| Compound | Symmetry | Case | Theory | Remark | Formation energy per atom [eV/atom] | lab value |
|---|---|---|---|---|---|---|
| Mn6ZnSnN2 | #123 | - | MACE-MPA-0 (machine-learned potential) | - | -0.3 | - |
| FeGaGe | #216 | - | r2SCAN-L | doubtful: a missing or small moment may come from starting with too little spin, or none | 0.1 | - |
| Ba16Al7TiSnSb7S40 | Cm | - | HSEsol | - | -1.6 | - |
| Nb2RuN | #187 | - | DFT (PBEsol) | - | -0.5 | - |
| Ba2SrWO6 | #12 | - | r2SCAN meta-GGA | - | -3.0 | - |
| andremeyerite BaFe2Si2O7 | - | - | r2SCAN+U | - | -2.7 | - |
| VPO5 (vanadyl phosphate) | #129 | P4/n symmetry prior to optimization | r2SCAN meta-GGA | - | -2.5 | VPO5 (phase not stated): formation enthalpy -1658.5 kJ/mol (298 K) |
| RbPd2S3 | #166 | - | r2SCAN+rVV10 | - | -0.7 | - |
| FeB-type thorium monosilicide | - | - | r2SCAN+D4 | - | -0.7 | formation enthalpy -126 kJ/mol, or -0.653 eV/atom (298 K) |
| TlSn2Te3 | #71 | - | r2SCAN+rVV10 | - | -0.3 | - |
| In2Ga3P3Bi2 | #160 | - | r2SCAN meta-GGA | - | -0.2 | - |
| NaMnVO4 | Pnma | - | r2SCAN+U | - | -2.3 | - |
| alpha-strontium metatantalate | - | - | r2SCAN meta-GGA | - | -3.3 | - |
| Rb2AuI | #166 | - | r2SCAN+rVV10 | - | -0.9 | - |
| La3Ag2Zn2Si4 | Immm | - | r2SCAN meta-GGA | - | -0.6 | - |
| TiTe5 | #63 | - | r2SCAN+D4 | - | -0.4 | - |